DFT results

Compound	Symmetry	System	Method	Remark	Magnetic moment [μ_B/atom]
CaRu2O6	P-31m	-	r²SCAN	-	0.00
Gd2SnS5	Pbam	-	r²SCAN	-	0.00
γ′-AlNi3(311)	-	5.3 Å film	LDA	-	0.17
L21 TiRh2Mn	-	on the lattice of MnRh2Ga	optB86b-vdW	-	1.19
In4GeSe4	No. 205	-	r²SCAN	-	0.00
Be4CuO4F	No. 156	-	r²SCAN+U	-	0.00
PuThCl6	No. 148	-	r²SCAN+rVV10	-	0.75
AgDyTe2	No. 113	-	r²SCAN	4f moments left out	0.00
PdNiMg2	No. 225	on the lattice of Mg2NiCu	MS2	-	0.10
NiCoPt4	No. 123	1 + 1 superlattice	TASK	-	0.78
GaNaTe2	No. 43	-	r²SCAN+rVV10	-	0.00
Mn2YGeC	No. 63	-	r²SCAN	-	0.00
LiTbSb2	P4/nmm	-	r²SCAN	4f moments left out	0.00
Pd3V(0001)	No. 194	4.4 Å film	r²SCAN	-	0.54
Ca3Ge2O7	Cmc21	-	r²SCAN	-	0.00
MnInO5As	No. 14	-	r²SCAN+U+rVV10	-	0.00